Calculated properties

At the r2SCAN+U level, Mg₁₄ZnNiO₁₆ (Pmmm) shows a first-order pressure coefficient of the electronic gap of 6.5 meV/GPa, a theoretical slope of Eg versus the natural logarithm of volume of -1.11 eV, a logarithmic volume derivative of the magnetic moment of 0.02 and a bulk modulus under hydrostatic loading of 171 GPa.
At the r2SCAN+rVV10 level, C₁₁H₉F₂NO₂ (P-1) shows a first-order pressure coefficient of the electronic gap of -77.4 meV/GPa, a theoretical slope of Eg versus the natural logarithm of volume of 0.93 eV, a theoretical rate of change of the minimum vertical gap with the natural logarithm of volume of 1.32 eV and a bulk modulus under hydrostatic loading of 12.0 GPa.
According to r2SCAN+rVV10, Pd(AsF6)2 (P-1) has a first-order pressure coefficient of the electronic gap of -52.7 meV/GPa, a theoretical slope of Eg versus the natural logarithm of volume of 1.00 eV, a theoretical rate of change of the minimum vertical gap with the natural logarithm of volume of 0.99 eV and a bulk modulus under hydrostatic loading of 19.0 GPa.
According to DFT-r2SCAN, potassium hexacyanoplatinate (P-31m) has a first-order pressure coefficient of the electronic gap of 76.8 meV/GPa, a theoretical slope of Eg versus the natural logarithm of volume of -1.21 eV, a theoretical rate of change of the minimum vertical gap with the natural logarithm of volume of -1.21 eV and a bulk modulus under hydrostatic loading of 15.7 GPa.
According to DFT-r2SCAN, CaO2 (Cmcm) has a first-order pressure coefficient of the electronic gap of 15.1 meV/GPa, a theoretical slope of Eg versus the natural logarithm of volume of -0.80 eV, a theoretical rate of change of the minimum vertical gap with the natural logarithm of volume of -1.43 eV and a bulk modulus under hydrostatic loading of 52.9 GPa.
According to DFT-r2SCAN, Sr₂InIrO₆ double perovskite has a first-order pressure coefficient of the electronic gap of -7.3 meV/GPa, a theoretical slope of Eg versus the natural logarithm of volume of 1.16 eV, a theoretical rate of change of the minimum vertical gap with the natural logarithm of volume of 0.90 eV, a logarithmic volume derivative of the magnetic moment of 0.20 and a bulk modulus under hydrostatic loading of 158 GPa.
According to DFT-r2SCAN, Pb3Ga10GeO20 (C2/m) has a first-order pressure coefficient of the electronic gap of -15.0 meV/GPa, a theoretical slope of Eg versus the natural logarithm of volume of 1.66 eV, a theoretical rate of change of the minimum vertical gap with the natural logarithm of volume of 1.41 eV and a bulk modulus under hydrostatic loading of 111 GPa.
At the r2SCAN+U level, MgCo₄(P₂O₇)₄ (P1) shows a first-order pressure coefficient of the electronic gap of -69.1 meV/GPa, a theoretical slope of Eg versus the natural logarithm of volume of 3.68 eV, a theoretical rate of change of the minimum vertical gap with the natural logarithm of volume of 2.92 eV, a logarithmic volume derivative of the magnetic moment of 0.31 and a bulk modulus under hydrostatic loading of 53.2 GPa.
At the DFT-r2SCAN level, Dy3Cu3Sb4 (I-43d) (remark: 4f levels left out) shows a first-order pressure coefficient of the electronic gap of -1.4 meV/GPa, a theoretical slope of Eg versus the natural logarithm of volume of 0.12 eV, a theoretical rate of change of the minimum vertical gap with the natural logarithm of volume of -0.62 eV and a bulk modulus under hydrostatic loading of 84.6 GPa.
According to r2SCAN+rVV10, AlTe (C2/m) has a first-order pressure coefficient of the electronic gap of -152 meV/GPa, a theoretical slope of Eg versus the natural logarithm of volume of 2.79 eV, a theoretical rate of change of the minimum vertical gap with the natural logarithm of volume of 2.23 eV and a bulk modulus under hydrostatic loading of 18.3 GPa.
According to r2SCAN+U, FeTiV₄O₁₂ (C2) has a first-order pressure coefficient of the electronic gap of 11.6 meV/GPa, a theoretical slope of Eg versus the natural logarithm of volume of -0.58 eV, a logarithmic volume derivative of the magnetic moment of 0.06 and a bulk modulus under hydrostatic loading of 50.2 GPa.
At the r2SCAN+U level, Ba2CeSbO6 (C2/m) shows a first-order pressure coefficient of the electronic gap of -2.2 meV/GPa, a theoretical slope of Eg versus the natural logarithm of volume of 0.29 eV, a theoretical rate of change of the minimum vertical gap with the natural logarithm of volume of 0.23 eV, a logarithmic volume derivative of the magnetic moment of 0.03 and a bulk modulus under hydrostatic loading of 130 GPa.
According to DFT-r2SCAN, Ga₂SbS₄ (P4/nnc) has a first-order pressure coefficient of the electronic gap of -15.3 meV/GPa, a theoretical slope of Eg versus the natural logarithm of volume of 0.37 eV, a theoretical rate of change of the minimum vertical gap with the natural logarithm of volume of -0.96 eV and a bulk modulus under hydrostatic loading of 24.4 GPa.
At the r2SCAN+rVV10 level, Sr₃BiP (Pm-3m) shows a first-order pressure coefficient of the electronic gap of 63.9 meV/GPa, a theoretical slope of Eg versus the natural logarithm of volume of -2.17 eV, a theoretical rate of change of the minimum vertical gap with the natural logarithm of volume of -2.17 eV and a bulk modulus under hydrostatic loading of 34.0 GPa.
According to r2SCAN+U+rVV10, CrSiF₆·4H₂O (P2₁/c) has a first-order pressure coefficient of the electronic gap of -23.3 meV/GPa, a theoretical slope of Eg versus the natural logarithm of volume of 0.60 eV, a theoretical rate of change of the minimum vertical gap with the natural logarithm of volume of 0.56 eV, a logarithmic volume derivative of the magnetic moment of 0.00 and a bulk modulus under hydrostatic loading of 25.8 GPa.
At the DFT-r2SCAN level, tristrontium magnesium disilicate (P-3m1) shows a first-order pressure coefficient of the electronic gap of 64.6 meV/GPa, a theoretical slope of Eg versus the natural logarithm of volume of -7.13 eV, a theoretical rate of change of the minimum vertical gap with the natural logarithm of volume of -6.14 eV and a bulk modulus under hydrostatic loading of 110 GPa.
According to DFT-r2SCAN, TiGeO₄ (Cmmm) has a first-order pressure coefficient of the electronic gap of 6.9 meV/GPa, a theoretical slope of Eg versus the natural logarithm of volume of -1.64 eV, a theoretical rate of change of the minimum vertical gap with the natural logarithm of volume of -1.64 eV and a bulk modulus under hydrostatic loading of 236 GPa.
At the DFT-r2SCAN level, Ba2PdTiO6 (Fm-3m) shows a first-order pressure coefficient of the electronic gap of 19.0 meV/GPa, a theoretical slope of Eg versus the natural logarithm of volume of -3.23 eV, a theoretical rate of change of the minimum vertical gap with the natural logarithm of volume of -3.25 eV and a bulk modulus under hydrostatic loading of 170 GPa.
At the DFT-r2SCAN level, AgSnVO₅ (C2/c) shows a first-order pressure coefficient of the electronic gap of -49.3 meV/GPa, a theoretical slope of Eg versus the natural logarithm of volume of 2.87 eV, a theoretical rate of change of the minimum vertical gap with the natural logarithm of volume of 3.79 eV and a bulk modulus under hydrostatic loading of 58.3 GPa.
According to r2SCAN+rVV10, CaAl₂Te₄ (I422) has a first-order pressure coefficient of the electronic gap of -25.8 meV/GPa, a theoretical slope of Eg versus the natural logarithm of volume of 0.78 eV, a theoretical rate of change of the minimum vertical gap with the natural logarithm of volume of 0.10 eV and a bulk modulus under hydrostatic loading of 30.3 GPa.
At the DFT-r2SCAN level, Ca₃Lu₄O₉ (R3) shows a first-order pressure coefficient of the electronic gap of 25.0 meV/GPa, a theoretical slope of Eg versus the natural logarithm of volume of -3.34 eV, a theoretical rate of change of the minimum vertical gap with the natural logarithm of volume of -3.34 eV and a bulk modulus under hydrostatic loading of 134 GPa.
At the r2SCAN+rVV10 level, C₄H₆N₇NaO₂ (P2₁/c) shows a first-order pressure coefficient of the electronic gap of -85.4 meV/GPa, a theoretical slope of Eg versus the natural logarithm of volume of 1.79 eV, a theoretical rate of change of the minimum vertical gap with the natural logarithm of volume of 1.65 eV and a bulk modulus under hydrostatic loading of 21.0 GPa.
At the r2SCAN+U level, V₂O₄(OH) (C2/m) shows a first-order pressure coefficient of the electronic gap of 23.6 meV/GPa, a theoretical slope of Eg versus the natural logarithm of volume of -1.32 eV, a theoretical rate of change of the minimum vertical gap with the natural logarithm of volume of -1.30 eV, a logarithmic volume derivative of the magnetic moment of 0.26 and a bulk modulus under hydrostatic loading of 55.9 GPa.
At the DFT-r2SCAN level, GeRuSe (Pmn2₁) shows a first-order pressure coefficient of the electronic gap of 2.9 meV/GPa, a theoretical slope of Eg versus the natural logarithm of volume of -0.39 eV, a theoretical rate of change of the minimum vertical gap with the natural logarithm of volume of -0.85 eV and a bulk modulus under hydrostatic loading of 137 GPa.
According to DFT-r2SCAN, calcium magnesium nitride (P-3m1) has a first-order pressure coefficient of the electronic gap of 59.9 meV/GPa, a theoretical slope of Eg versus the natural logarithm of volume of -6.60 eV, a theoretical rate of change of the minimum vertical gap with the natural logarithm of volume of -6.60 eV and a bulk modulus under hydrostatic loading of 110 GPa.
According to DFT-r2SCAN, yttrium orthoscandate (Ibca) has a first-order pressure coefficient of the electronic gap of 16.4 meV/GPa, a theoretical slope of Eg versus the natural logarithm of volume of -2.66 eV, a theoretical rate of change of the minimum vertical gap with the natural logarithm of volume of -2.86 eV and a bulk modulus under hydrostatic loading of 162 GPa.
At the r2SCAN+U level, CrTiVO₆ (P4₂nm) shows a first-order pressure coefficient of the electronic gap of -15.0 meV/GPa, a theoretical slope of Eg versus the natural logarithm of volume of 3.33 eV, a logarithmic volume derivative of the magnetic moment of 0.24 and a bulk modulus under hydrostatic loading of 222 GPa.
According to r2SCAN+U+rVV10, C7H9CoNO7 (P-1) has a first-order pressure coefficient of the electronic gap of -87.2 meV/GPa, a theoretical slope of Eg versus the natural logarithm of volume of 3.08 eV, a theoretical rate of change of the minimum vertical gap with the natural logarithm of volume of 3.27 eV, a logarithmic volume derivative of the magnetic moment of -0.03 and a bulk modulus under hydrostatic loading of 35.3 GPa.
At the DFT-r2SCAN level, SrBiGaO₅ (C2/c) shows a first-order pressure coefficient of the electronic gap of 70.8 meV/GPa, a theoretical slope of Eg versus the natural logarithm of volume of -6.32 eV, a theoretical rate of change of the minimum vertical gap with the natural logarithm of volume of -6.32 eV and a bulk modulus under hydrostatic loading of 89.2 GPa.
According to DFT-r2SCAN, CoAuS₂ (P2/c) has a first-order pressure coefficient of the electronic gap of -29.0 meV/GPa, a theoretical slope of Eg versus the natural logarithm of volume of 3.27 eV, a theoretical rate of change of the minimum vertical gap with the natural logarithm of volume of 3.37 eV and a bulk modulus under hydrostatic loading of 113 GPa.
At the DFT-r2SCAN level, BYF (P4/mmm) shows a first-order pressure coefficient of the electronic gap of 74.7 meV/GPa, a theoretical slope of Eg versus the natural logarithm of volume of -5.12 eV, a theoretical rate of change of the minimum vertical gap with the natural logarithm of volume of -5.12 eV and a bulk modulus under hydrostatic loading of 68.6 GPa.
At the DFT-r2SCAN level, cubic elpasolite Cs₂KYF₆ shows a first-order pressure coefficient of the electronic gap of 163 meV/GPa, a theoretical slope of Eg versus the natural logarithm of volume of -5.62 eV, a theoretical rate of change of the minimum vertical gap with the natural logarithm of volume of -5.62 eV and a bulk modulus under hydrostatic loading of 34.4 GPa.